{"formula": "BiNaP₂S₆", "sg": "P2₁, no. 4", "xc": "r²SCAN", "calculated density [g cm⁻³]": 3.51, "formation energy with respect to competing phases [meV per atom]": 6, "E_coh [eV per atom]": 3.36}
{"formula": "LiGaSi", "sg": "F-43m", "xc": "r²SCAN", "calculated density [g cm⁻³]": 3.51, "formation energy with respect to competing phases [meV per atom]": 37, "E_coh [eV per atom]": 3.24}
{"formula": "AlAuHf", "sg": "P4₁22, no. 91", "case": "non-spin-polarized", "xc": "r²SCAN", "calculated density [g cm⁻³]": 12.71, "E_coh [eV per atom]": 5.00, "density of states at the Fermi level [per eV per atom]": 1.01}
{"formula": "Ba2AsI", "sg": "R-3m", "xc": "r2SCAN+rVV10", "calculated density [g cm⁻³]": 4.80, "E_coh [eV per atom]": 4.00}
{"formula": "P2Br3Cl4", "sg": "P-1", "xc": "r2SCAN+D4", "calculated density [g cm⁻³]": 2.58, "formation energy with respect to competing phases [meV per atom]": 42}
{"formula": "CsTe₅YZn₃", "sg": "R3m, no. 160", "xc": "r²SCAN", "calculated density [g cm⁻³]": 5.33, "formation energy with respect to competing phases [meV per atom]": 41, "E_coh [eV per atom]": 3.03}
{"formula": "BaCd₂", "sg": "Imma, no. 74", "xc": "r²SCAN", "calculated density [g cm⁻³]": 6.30, "formation energy with respect to competing phases [meV per atom]": -43, "E_coh [eV per atom]": 1.77, "density of states at the Fermi level [per eV per atom]": 0.61}
{"formula": "AcNaO₆Ti₂", "sg": "Amm2, no. 38", "xc": "r²SCAN", "calculated density [g cm⁻³]": 6.12, "formation energy with respect to competing phases [meV per atom]": -15, "E_coh [eV per atom]": 6.42}